DFT results

formula, symmetry, case, method, 365 nm refractive index (RI) of the film, film k at 365 nm
ScOsGe, P-62m, "gap: HSE06, wavelength: 365, period: 100, width: 30, height: 200", "r2SCAN, with independent particles", 3.67, 3.01
Y₂AlGe₃, Pnma, "gap: HSE06, wavelength: 365, period: 100, width: 30, height: 150", "PBEsol, with independent particles", 2.86, 3.18